| crystal | symmetry | theory | remark | result |
|---|---|---|---|---|
| As1 Cu1 Li2 | F-43m, #216 | DFT (r2SCAN) | - | net magnetic moment 0.00 μB per formula unit |
| Al1 La2 O6 Ru1 | I4/m, #87 | AM05 | another spin order may be lower | total spin moment per formula unit 0.99 μB |